{"formula": "TlErS₂", "sg": "R3̄m", "case": "conduction-band electrons", "xc": "HSE06 hybrid DFT", "Seebeck coefficient at 900 K (doping 1e+18 per cm³) [μV/K]": -709, "Seebeck coefficient at 900 K (doping 1e+19 per cm³) [μV/K]": -510, "Seebeck coefficient at 900 K (doping 1e+20 per cm³) [μV/K]": -314, "Seebeck coefficient at 900 K (doping 1e+21 per cm³) [μV/K]": -134}
{"formula": "AgInTe₂", "sg": "P4̄m2", "case": "conduction-band electrons", "xc": "r2SCAN + SOC", "remark": "The undoped crystal's own electrons and holes change the coefficient by 10 μV/K or more up to 10¹⁸ per cm³ at 600 K and up to 10¹⁹ at 900 K, and the second set's often at heavier doping and lower temperature too. Those values hang on the gap, and on giving electrons and holes the same relaxation time. r2SCAN usually makes a gap too narrow. HSE06 gives these bands a gap of 0.45 eV", "Seebeck coefficient at 900 K (doping 1e+18 per cm³) [μV/K]": -122, "Seebeck coefficient at 900 K (doping 1e+19 per cm³) [μV/K]": -176, "Seebeck coefficient at 900 K (doping 1e+20 per cm³) [μV/K]": -136}
{"formula": "NaBaSbS₃", "sg": "P2₁/c", "case": "conduction-band electrons", "xc": "HSE06 + SOC", "Seebeck coefficient at 900 K (doping 1e+18 per cm³) [μV/K]": -671, "Seebeck coefficient at 900 K (doping 1e+19 per cm³) [μV/K]": -473, "Seebeck coefficient at 900 K (doping 1e+20 per cm³) [μV/K]": -276, "Seebeck coefficient at 900 K (doping 1e+21 per cm³) [μV/K]": -94}
{"formula": "LaCuO₂", "sg": "P6₃/mmc", "case": "conduction-band electrons", "xc": "r2SCAN + SOC", "Seebeck coefficient at 900 K (doping 1e+18 per cm³) [μV/K]": -756, "Seebeck coefficient at 900 K (doping 1e+19 per cm³) [μV/K]": -558, "Seebeck coefficient at 900 K (doping 1e+20 per cm³) [μV/K]": -360, "Seebeck coefficient at 900 K (doping 1e+21 per cm³) [μV/K]": -170}
{"formula": "ordered Sn₀.₅Ge₀.₅Te", "sg": "Pm", "case": "holes", "xc": "r2SCAN + SOC", "remark": "The undoped crystal's own electrons and holes change the coefficient by 10 μV/K or more up to 10¹⁸ per cm³ at 300 K, up to 10¹⁹ at 600 K and up to 10¹⁹ at 900 K, and the second set's often at heavier doping and lower temperature too. Those values hang on the gap, and on giving electrons and holes the same relaxation time. r2SCAN usually makes a gap too narrow. HSE06 gives these bands a gap of 0.16 eV", "Seebeck coefficient at 900 K (doping 1e+19 per cm³) [μV/K]": 169, "Seebeck coefficient at 900 K (doping 1e+20 per cm³) [μV/K]": 223, "Seebeck coefficient at 900 K (doping 1e+21 per cm³) [μV/K]": 89}
{"formula": "Ba2YScS5", "sg": "Cmc21", "case": "electrons", "xc": "HSE06 + SOC", "Seebeck coefficient at 900 K (doping 1e+18 per cm³) [μV/K]": -571, "Seebeck coefficient at 900 K (doping 1e+19 per cm³) [μV/K]": -374, "Seebeck coefficient at 900 K (doping 1e+20 per cm³) [μV/K]": -188, "Seebeck coefficient at 900 K (doping 1e+21 per cm³) [μV/K]": -59}
{"formula": "ordered Mg₀.₅Cd₀.₅Te", "sg": "I4̄2d", "case": "holes", "xc": "HSE06 + SOC", "Seebeck coefficient at 900 K (doping 1e+18 per cm³) [μV/K]": 659, "Seebeck coefficient at 900 K (doping 1e+19 per cm³) [μV/K]": 461, "Seebeck coefficient at 900 K (doping 1e+20 per cm³) [μV/K]": 268, "Seebeck coefficient at 900 K (doping 1e+21 per cm³) [μV/K]": 109}
{"formula": "La₆BO₆N₃", "sg": "Cmcm", "case": "holes", "xc": "HSE06 + SOC", "Seebeck coefficient at 900 K (doping 1e+18 per cm³) [μV/K]": 729, "Seebeck coefficient at 900 K (doping 1e+19 per cm³) [μV/K]": 530, "Seebeck coefficient at 900 K (doping 1e+20 per cm³) [μV/K]": 331, "Seebeck coefficient at 900 K (doping 1e+21 per cm³) [μV/K]": 122}
{"formula": "Ba₅Hf₄S₁₃", "sg": "I4/mmm", "case": "holes", "xc": "r2SCAN + SOC", "remark": "The undoped crystal's own electrons and holes change the coefficient by 10 μV/K or more up to 10¹⁹ per cm³ at 900 K, and the second set's often at heavier doping and lower temperature too. Those values hang on the gap, and on giving electrons and holes the same relaxation time. r2SCAN usually makes a gap too narrow. HSE06 gives these bands a gap of 1.37 eV", "Seebeck coefficient at 900 K (doping 1e+19 per cm³) [μV/K]": 535, "Seebeck coefficient at 900 K (doping 1e+20 per cm³) [μV/K]": 360, "Seebeck coefficient at 900 K (doping 1e+21 per cm³) [μV/K]": 160}
{"formula": "Ba₃ZnO₄", "sg": "R3̄c", "case": "conduction-band electrons", "xc": "r2SCAN + SOC", "Seebeck coefficient at 900 K (doping 1e+18 per cm³) [μV/K]": -684, "Seebeck coefficient at 900 K (doping 1e+19 per cm³) [μV/K]": -485, "Seebeck coefficient at 900 K (doping 1e+20 per cm³) [μV/K]": -289, "Seebeck coefficient at 900 K (doping 1e+21 per cm³) [μV/K]": -106}
{"formula": "Cs₂LiNbS₄", "sg": "P1̄", "case": "holes", "xc": "r2SCAN + SOC", "Seebeck coefficient at 900 K (doping 1e+18 per cm³) [μV/K]": 793, "Seebeck coefficient at 900 K (doping 1e+19 per cm³) [μV/K]": 595, "Seebeck coefficient at 900 K (doping 1e+20 per cm³) [μV/K]": 396, "Seebeck coefficient at 900 K (doping 1e+21 per cm³) [μV/K]": 200}
{"formula": "SrTe2F10", "sg": "C2/c", "case": "electrons", "xc": "HSE06 + SOC", "Seebeck coefficient at 900 K (doping 1e+18 per cm³) [μV/K]": -712, "Seebeck coefficient at 900 K (doping 1e+19 per cm³) [μV/K]": -514, "Seebeck coefficient at 900 K (doping 1e+20 per cm³) [μV/K]": -316, "Seebeck coefficient at 900 K (doping 1e+21 per cm³) [μV/K]": -126}
{"formula": "C₁₆H₁₄CdN₆S₄", "sg": "P1̄", "case": "holes", "xc": "HSE06 + SOC", "remark": "The holes are so heavy that they may hop rather than move in bands, which the calculation assumes", "Seebeck coefficient at 900 K (doping 1e+18 per cm³) [μV/K]": 808, "Seebeck coefficient at 900 K (doping 1e+19 per cm³) [μV/K]": 610, "Seebeck coefficient at 900 K (doping 1e+20 per cm³) [μV/K]": 411, "Seebeck coefficient at 900 K (doping 1e+21 per cm³) [μV/K]": 212}
{"formula": "Sr₃MoO₆", "sg": "C2/m", "case": "conduction-band electrons", "xc": "HSE06 + SOC", "Seebeck coefficient at 900 K (doping 1e+18 per cm³) [μV/K]": -745, "Seebeck coefficient at 900 K (doping 1e+19 per cm³) [μV/K]": -546, "Seebeck coefficient at 900 K (doping 1e+20 per cm³) [μV/K]": -351, "Seebeck coefficient at 900 K (doping 1e+21 per cm³) [μV/K]": -170}
{"formula": "AgPSe", "sg": "Pnma", "case": "holes", "xc": "r2SCAN + SOC", "remark": "The undoped crystal's own electrons and holes change the coefficient by 10 μV/K or more up to 10²⁰ per cm³ at 300 K, up to 10²⁰ at 600 K and up to 10²¹ at 900 K, and the second set's often at heavier doping and lower temperature too. Those values, of which some even have their sign reversed, hang on the overlap, and on giving electrons and holes the same relaxation time. r2SCAN can close a real gap", "Seebeck coefficient at 900 K (doping 1e+18 per cm³) [μV/K]": -38, "Seebeck coefficient at 900 K (doping 1e+19 per cm³) [μV/K]": -37, "Seebeck coefficient at 900 K (doping 1e+20 per cm³) [μV/K]": -28, "Seebeck coefficient at 900 K (doping 1e+21 per cm³) [μV/K]": 45}
{"formula": "WMo3S8", "sg": "P-6m2", "case": "holes", "xc": "r2SCAN + SOC", "remark": "The undoped crystal's own electrons and holes change the coefficient by 10 μV/K or more up to 10¹⁸ per cm³ at 900 K, and the second set's often at heavier doping and lower temperature too. Those values hang on the gap, and on giving electrons and holes the same relaxation time. r2SCAN usually makes a gap too narrow", "Seebeck coefficient at 900 K (doping 1e+18 per cm³) [μV/K]": 410, "Seebeck coefficient at 900 K (doping 1e+19 per cm³) [μV/K]": 397, "Seebeck coefficient at 900 K (doping 1e+20 per cm³) [μV/K]": 211, "Seebeck coefficient at 900 K (doping 1e+21 per cm³) [μV/K]": 83}
{"formula": "Ag2SnTe2S", "sg": "Cmc21", "case": "electrons", "xc": "HSE06 + SOC", "Seebeck coefficient at 900 K (doping 1e+18 per cm³) [μV/K]": -240, "Seebeck coefficient at 900 K (doping 1e+19 per cm³) [μV/K]": -214, "Seebeck coefficient at 900 K (doping 1e+20 per cm³) [μV/K]": -127}
{"formula": "BaGa₂Se₂S₂", "sg": "Cccm", "case": "holes", "xc": "HSE06 + SOC", "Seebeck coefficient at 900 K (doping 1e+18 per cm³) [μV/K]": 668, "Seebeck coefficient at 900 K (doping 1e+19 per cm³) [μV/K]": 470, "Seebeck coefficient at 900 K (doping 1e+20 per cm³) [μV/K]": 276, "Seebeck coefficient at 900 K (doping 1e+21 per cm³) [μV/K]": 108}
{"formula": "Ag₂GeO₃", "sg": "P2₁2₁2₁", "case": "conduction-band electrons", "xc": "HSE06 + SOC", "Seebeck coefficient at 900 K (doping 1e+18 per cm³) [μV/K]": -517, "Seebeck coefficient at 900 K (doping 1e+19 per cm³) [μV/K]": -322, "Seebeck coefficient at 900 K (doping 1e+20 per cm³) [μV/K]": -143}
{"formula": "Cu3TaTe4", "sg": "P-43m", "case": "electrons", "xc": "r2SCAN + SOC", "remark": "The undoped crystal's own electrons and holes change the coefficient by 10 μV/K or more up to 10¹⁸ per cm³ at 900 K, and the second set's often at heavier doping and lower temperature too. Those values hang on the gap, and on giving electrons and holes the same relaxation time. r2SCAN usually makes a gap too narrow. HSE06 gives these bands a gap of 1.58 eV", "Seebeck coefficient at 900 K (doping 1e+18 per cm³) [μV/K]": -658, "Seebeck coefficient at 900 K (doping 1e+19 per cm³) [μV/K]": -537, "Seebeck coefficient at 900 K (doping 1e+20 per cm³) [μV/K]": -340, "Seebeck coefficient at 900 K (doping 1e+21 per cm³) [μV/K]": -150}
{"formula": "BiTaO4", "sg": "P-1", "case": "holes", "xc": "r2SCAN + SOC", "Seebeck coefficient at 900 K (doping 1e+18 per cm³) [μV/K]": 717, "Seebeck coefficient at 900 K (doping 1e+19 per cm³) [μV/K]": 519, "Seebeck coefficient at 900 K (doping 1e+20 per cm³) [μV/K]": 322, "Seebeck coefficient at 900 K (doping 1e+21 per cm³) [μV/K]": 137}
{"formula": "olivine-type CaYGaO₄", "case": "holes", "xc": "HSE06 + SOC", "Seebeck coefficient at 900 K (doping 1e+18 per cm³) [μV/K]": 827, "Seebeck coefficient at 900 K (doping 1e+19 per cm³) [μV/K]": 629, "Seebeck coefficient at 900 K (doping 1e+20 per cm³) [μV/K]": 430, "Seebeck coefficient at 900 K (doping 1e+21 per cm³) [μV/K]": 233}
{"formula": "MgSb4Se7", "sg": "C2/m", "case": "electrons", "xc": "HSE06 + SOC", "Seebeck coefficient at 900 K (doping 1e+18 per cm³) [μV/K]": -280, "Seebeck coefficient at 900 K (doping 1e+19 per cm³) [μV/K]": -272, "Seebeck coefficient at 900 K (doping 1e+20 per cm³) [μV/K]": -126}
{"formula": "AgBiMo₄O₁₄", "sg": "I4", "case": "conduction-band electrons", "xc": "r2SCAN + SOC", "Seebeck coefficient at 900 K (doping 1e+18 per cm³) [μV/K]": -741, "Seebeck coefficient at 900 K (doping 1e+19 per cm³) [μV/K]": -543, "Seebeck coefficient at 900 K (doping 1e+20 per cm³) [μV/K]": -344, "Seebeck coefficient at 900 K (doping 1e+21 per cm³) [μV/K]": -144}
{"formula": "Zn2GeSiAs4", "sg": "I-42m", "case": "electrons", "xc": "HSE06 + SOC", "Seebeck coefficient at 900 K (doping 1e+18 per cm³) [μV/K]": -149, "Seebeck coefficient at 900 K (doping 1e+19 per cm³) [μV/K]": -255, "Seebeck coefficient at 900 K (doping 1e+20 per cm³) [μV/K]": -134}
{"formula": "rhombohedral Ca3SiO5", "sg": "R3m", "case": "electrons", "xc": "HSE06 + SOC", "Seebeck coefficient at 900 K (doping 1e+18 per cm³) [μV/K]": -542, "Seebeck coefficient at 900 K (doping 1e+19 per cm³) [μV/K]": -345, "Seebeck coefficient at 900 K (doping 1e+20 per cm³) [μV/K]": -162}
{"formula": "BaIn₂O₄", "sg": "Pnma", "case": "holes", "xc": "r2SCAN + SOC", "Seebeck coefficient at 900 K (doping 1e+18 per cm³) [μV/K]": 874, "Seebeck coefficient at 900 K (doping 1e+19 per cm³) [μV/K]": 675, "Seebeck coefficient at 900 K (doping 1e+20 per cm³) [μV/K]": 477, "Seebeck coefficient at 900 K (doping 1e+21 per cm³) [μV/K]": 279}
{"formula": "Sr5SeS4", "sg": "C2/m", "case": "electrons", "xc": "r2SCAN + SOC", "Seebeck coefficient at 900 K (doping 1e+18 per cm³) [μV/K]": -639, "Seebeck coefficient at 900 K (doping 1e+19 per cm³) [μV/K]": -441, "Seebeck coefficient at 900 K (doping 1e+20 per cm³) [μV/K]": -247, "Seebeck coefficient at 900 K (doping 1e+21 per cm³) [μV/K]": -83}
{"formula": "Li₄(OH)₃Br", "sg": "P2₁/m", "case": "conduction-band electrons", "xc": "HSE06 + SOC", "Seebeck coefficient at 900 K (doping 1e+18 per cm³) [μV/K]": -561, "Seebeck coefficient at 900 K (doping 1e+19 per cm³) [μV/K]": -364, "Seebeck coefficient at 900 K (doping 1e+20 per cm³) [μV/K]": -178}
{"formula": "C₈H₆CdCl₂N₄", "sg": "Cmcm", "case": "holes", "xc": "r2SCAN + SOC", "Seebeck coefficient at 900 K (doping 1e+18 per cm³) [μV/K]": 779, "Seebeck coefficient at 900 K (doping 1e+19 per cm³) [μV/K]": 580, "Seebeck coefficient at 900 K (doping 1e+20 per cm³) [μV/K]": 382, "Seebeck coefficient at 900 K (doping 1e+21 per cm³) [μV/K]": 185}
{"formula": "open-framework Si (Si24)", "case": "conduction-band electrons", "xc": "HSE06 + SOC", "Seebeck coefficient at 900 K (doping 1e+18 per cm³) [μV/K]": -618, "Seebeck coefficient at 900 K (doping 1e+19 per cm³) [μV/K]": -439, "Seebeck coefficient at 900 K (doping 1e+20 per cm³) [μV/K]": -244, "Seebeck coefficient at 900 K (doping 1e+21 per cm³) [μV/K]": -86}
{"formula": "HgBeS₂", "sg": "Pna2₁", "case": "conduction-band electrons", "xc": "HSE06 + SOC", "Seebeck coefficient at 900 K (doping 1e+18 per cm³) [μV/K]": -471, "Seebeck coefficient at 900 K (doping 1e+19 per cm³) [μV/K]": -277, "Seebeck coefficient at 900 K (doping 1e+20 per cm³) [μV/K]": -114}